DFT results

* Ca2 Mg1 O6 Te1 [No. 2]: DFT (r2SCAN) unit-cell volume 260.2 Å³, number of atoms in the cell 20
* Cu3 Li4 Nb1 O8 [No. 12]: SevenNet-l3i5 (machine-learned potential) unit-cell volume 317.1 Å³, number of formula units Z 2
* Mo1 Nb1 Si1 [No. 62]: DFT (r2SCAN) unit-cell volume 185.7 Å³, number of atoms in the cell 12
* Al2 S5 Zn2 [No. 5]: DFT (r2SCAN) unit-cell volume (Z = 2) 373.1 Å³
* D022 niobium trialuminide [No. 139]: DFT-LDA unit-cell volume 122.6 Å³, number of atoms in the cell 8
* Be3 Cd1 S7 Zn3 [No. 160]: DFT (PBEsol) unit-cell volume (hexagonal axes) 745.6 Å³, number of atoms in the cell 42
* cubic lead hafnate [No. 221]: DFT (PBE) unit-cell volume (5 atoms) 72.30 Å³
* chalcopyrite copper indium sulfide [No. 122]: DFT (PBEsol) unit-cell volume (16 atoms) 332.0 Å³